When Si3(NH3)H3NBr6 in P1, triclinic is calculated with r2SCAN+D4, the density ρ is 2.71 g/cc and the decomposition energy (negative if stable) is 74 meV atom⁻¹.
We ran DFT-PBE on Cr2WTe6 in P21/m, monoclinic and found that its density ρ is 6.66 g/cc, its decomposition energy (negative if stable) is 1 meV atom⁻¹, its E_coh per atom is 3.61 eV per atom and its total density of states (TDOS) at E_F is 0.28 per eV per atom.